Simulation summary

AlFeY2O6 (Fm-3m, No. 225) by PBE+U (remark: another spin order may be lower) => magnetic moment per formula unit 5.0 μB
Cr4TiC5 (R-3m, No. 166) by MS2 (remark: another spin order may be lower) => total magnetic moment per formula unit 6.89 μB